1. tetragonal cobalt palladium silicide (CoPdSi) in No. 129, (100) face, thickness t = 3.5 Å: PBEsol+DMFT electronic heat capacity coefficient 34.86 mJ/(mol K²)
2. rhombohedral copper niobium selenide (CuNbSe3) in No. 148: PBEsol+DMFT electronic heat capacity coefficient 3.775 mJ/(mol K²)
3. orthorhombic manganese iron germanide (MnFeGe2) in No. 65: PBEsol+DMFT electronic heat capacity coefficient 14.928 mJ/(mol K²)
4. tetragonal hafnium iron nickel silicide (HfFeNiSi2) in No. 119, (100) face, thickness t = 3.7 Å: PBEsol+DMFT electronic heat capacity coefficient 13.590 mJ/(mol K²)
5. orthorhombic Ru2PtAl3 intermetallic in No. 65, (010) face, thickness t = 12.6 Å: PBEsol+DMFT electronic heat capacity coefficient 5.646 mJ/(mol K²)
6. monoclinic FNa2S2V in No. 12, under an applied pressure of 16 GPa: PBEsol+DMFT electronic heat capacity coefficient 4.734 mJ/(mol K²)
7. tetragonal titanium vanadium arsenide (TiVAs) in No. 129, (100) face, thickness t = 7.1 Å: PBEsol+DMFT electronic heat capacity coefficient 8.916 mJ/(mol K²)
8. tetragonal In5Ni intermetallic in No. 123: PBEsol+DMFT electronic heat capacity coefficient 8.100 mJ/(mol K²)
9. CoAgSn4 in P4/mmm, on the lattice of CoCuSn4: PBEsol+DMFT electronic heat capacity coefficient 6.792 mJ/(mol K²)
10. rhombohedral GeOTi2 in No. 166: PBEsol+DMFT electronic heat capacity coefficient 8.472 mJ/(mol K²)
11. Sc2RuCo in Fm-3m: PBEsol+DMFT electronic heat capacity coefficient 6.148 mJ/(mol K²)
12. trigonal STe7V2W2 in No. 156, (0001)-plane biaxial strain: -1%: PBEsol+DMFT electronic heat capacity coefficient 40.38 mJ/(mol K²)
13. hexagonal CN3RuW3 in No. 187: PBEsol+DMFT electronic heat capacity coefficient 12.792 mJ/(mol K²)
14. tetragonal Ti2Ni intermetallic in No. 140: PBEsol+DMFT electronic heat capacity coefficient 11.319 mJ/(mol K²)
15. hexagonal cobalt molybdenum arsenide (CoMoAs2) in No. 194, (10-10) face, thickness t = 5.9 Å: PBEsol+DMFT electronic heat capacity coefficient 16.972 mJ/(mol K²)
16. tetragonal barium strontium cobalt phosphide (BaSrCo4P8) in No. 123, (001)-plane biaxial strain: +3%: PBEsol+DMFT electronic heat capacity coefficient 27.69 mJ/(mol K²)
17. CoPtNiAl3 in P4mm: PBEsol+DMFT electronic heat capacity coefficient 6.234 mJ/(mol K²)
18. tetragonal Ni2PdZn3 intermetallic in No. 123: PBEsol+DMFT electronic heat capacity coefficient 6.366 mJ/(mol K²)
19. trigonal HfS3TeV in No. 156: PBEsol+DMFT electronic heat capacity coefficient 35.862 mJ/(mol K²)
20. hexagonal Ca2RhZn3 intermetallic in No. 194: PBEsol+DMFT electronic heat capacity coefficient 9.234 mJ/(mol K²)
21. cubic MgNbCu4 intermetallic in No. 216: PBEsol+DMFT electronic heat capacity coefficient 15.216 mJ/(mol K²)
22. hexagonal CGeNbZr in No. 187: PBEsol+DMFT electronic heat capacity coefficient 5.804 mJ/(mol K²)
23. cubic chromium silicide (Cr3Si) in No. 225: PBEsol+DMFT electronic heat capacity coefficient 16.548 mJ/(mol K²)
24. trigonal hafnium titanium vanadium telluride (HfTiVTe6) in No. 156, (0001)-plane biaxial strain: -1.6%: PBEsol+DMFT electronic heat capacity coefficient 25.218 mJ/(mol K²)